Simulation summary

r²SCAN+rVV10 run on Tl2SrTe2 (R-3m, rhombohedral) finished: energy above hull = 27 meV/atom, cohesive energy = 3.33 eV/atom, density = 6.93 g/cm³, formation energy with spin-orbit coupling = -0.955 eV/atom
HSE06 hybrid DFT run on Zn2GeSe4 (I-42m, tetragonal) finished: volume = 25.0 Å³/atom
r2SCAN meta-GGA run on Cs2AuBi (Cmcm, orthorhombic) finished: volume = 44.7 Å³/atom
r2SCAN meta-GGA run on Sc4RhZn3 (P4/mmm, tetragonal) finished: plasma frequency = 4.62 eV, rms Fermi velocity = 4.71 ×10⁵ m/s, resistivity times mean free path = 11.6 ×10⁻¹⁶ Ω m², lowest plasma frequency = 4.16 eV, highest plasma frequency = 4.84 eV, resistivity times mean free path along best axis = 10.8 ×10⁻¹⁶ Ω m²
DFT (PBEsol) run on BaSiF6 (R-3, rhombohedral) (remark: without LO-TO splitting) finished: highest zone-center phonon frequency = 726 cm-1
r2SCAN meta-GGA run on Zr2GaN (R3m, rhombohedral) finished: interband ε2 (0.5 eV) = 25, interband ε2 (0.75 eV) = 20, interband ε2 (1 eV) = 30, interband ε2 (1.25 eV) = 29, interband ε2 (1.5 eV) = 23, interband ε2 (2 eV) = 20
r²SCAN with HSE06 band edges run on Ca2Hf7O16 (R-3, rhombohedral), samarium replacing calcium, at the chemical potential limit most favorable to the defect finished: formation energy with Fermi level at valence band top (charge +1) = -4.45 eV
r2SCAN meta-GGA run on Mg5Zn2 (C2/c, monoclinic) finished: width of hyperbolic range = 0.00 eV, mean interband ε2 from 800 to 2500 nm = 72
r2SCAN meta-GGA run on Y2ZrC3 (I4/mmm) finished: density of states within about 0.2 eV of the Fermi level = 0.603 states/eV per atom
r²SCAN+rVV10 run on La2CoPdC (P4/mmm, tetragonal), cadmium replacing palladium, 1-in-6 replacement finished: density of states within about 0.4 eV of the Fermi level = 0.515 states/eV per atom
r2SCAN meta-GGA run on Y3PdAgAuIn3 (P-6, hexagonal) (remark: metallic, and in good metals electrons carry most of the heat) finished: bulk over shear modulus = 2.17, longitudinal sound speed = 4.12 km/s, transverse sound speed = 2.20 km/s, mean sound speed = 2.46 km/s, Debye temperature = 260 K, minimum lattice thermal conductivity = 0.60 W/(m K)
r2SCAN meta-GGA run on Sc2TeSe (R3m) finished: bulk modulus = 78 GPa
r²SCAN+rVV10 run on Nb (110) deposited on ScN (001) (rock salt structure) (remark: this method failed its lab check) finished: work of separation = 1.96 J/m², work of adhesion (at most twice the metal's surface energy) = 1.96 J/m², contact angle = 102 degrees
r²SCAN+rVV10 run on BaAuSb (10-10) surface (P63/mmc, hexagonal), terminated by Au (out of AuSb) over Sb (out of AuSb) and 2 Ba finished: tensile surface stress averaged over directions = -0.7 N/m
r2SCAN meta-GGA run on Mg2BN2Br (C2/c, monoclinic) finished: electronic permittivity = 3.49, ionic permittivity = 5.54, refractive index = 1.87, birefringence = 0.191, reflectance below the gap = 0.092, electronic polarisability = 10.0 Å³ per formula unit
r²SCAN+rVV10 run on SrCa5Po6 (C2/m, monoclinic) finished: volume = 35.2 Å³/atom
r2SCAN meta-GGA run on LaMgAl (P63/mmc, hexagonal) finished: states at the Fermi level = 0.27 per eV per atom
r²SCAN+rVV10 run on C11H12F3NO2 (P21, monoclinic) finished: energy above hull = 352 meV/atom, cohesive energy = 4.69 eV/atom, density = 1.47 g/cm³
r2SCAN meta-GGA run on RuPd16Si15 (Cm, monoclinic) finished: formation energy = -0.45 eV/atom
r²SCAN+U+rVV10 run on Fe3(O2)4(PO4)2 (P-1, triclinic) finished: hole mass (along a) = 11 m_e
r2SCAN meta-GGA run on Ca5Ag2Ge (I4/mcm, tetragonal) finished: field gradient Vzz (Ag) = -4.92 ×10²¹ V/m², field gradient's asymmetry (Ag) = 0.39, field gradient Vzz (Ge) = 3.18 ×10²¹ V/m², field gradient's asymmetry (Ge) = 0.00, quadrupole coupling size (Ge) = 15.1 MHz, highest NQR line (Ge) = 2.51 MHz
optB88-vdW run on Au2TiSe3 (Imm2) (remark: doubtful) finished: mean electron effective mass = 2.55 m_e
r²SCAN+rVV10 run on Bi2HfS5 (Pnma, orthorhombic), spin-unpolarized finished: calculated band gap = 1.41 eV
r²SCAN+rVV10 run on CsNaRuCl6 (C2, monoclinic) finished: distance to the next valence band of its spin = 0.56 eV
r2SCAN meta-GGA run on crystalline Ta3Pb electrode on a-Al2O3, with 7 interfacial O atoms per nm² (remark: a learned potential made the glass; this method failed its lab check) finished: effective work function = 4.378 eV
r²SCAN+SOC run on WZr3C4 (Amm2) finished: formation energy = -0.26 eV/atom
Stillinger-Weber (force field) run on Hg3Cd3SSe5 (P3m1, trigonal) finished: elastic constant C44 = 22.71 GPa, Poisson's ratio (Hill average) = 0.300, longitudinal speed of sound in a polycrystal = 3.590 km/s, transverse speed of sound in a polycrystal = 1.919 km/s, elastic Debye temperature = 211.8 K
AM05 run on Ga2AlBP4 (R3m, rhombohedral), lattice fixed to that of Ga2AlBAs4 finished: calculated band gap = 0.69 eV
r2SCAN meta-GGA run on ScCuAu (I4mm, tetragonal) finished: resistivity times mean free path along worst axis = 16.8 ×10⁻¹⁶ Ω m²
r²SCAN+rVV10 run on Tl3MnPa2S6 (C2/m, monoclinic) finished: energy above hull = 83 meV/atom, cohesive energy = 4.75 eV/atom, density = 7.34 g/cm³, formation energy with spin-orbit coupling = -1.159 eV/atom
r²SCAN+rVV10 run on C2H10CeCl3O3 (P-1, triclinic) finished: energy above hull = 81 meV/atom, cohesive energy = 4.01 eV/atom, density = 2.47 g/cm³
HSE12s run on Ag2HgGeSSe3 (Cm, monoclinic) finished: calculated band gap = 0.88 eV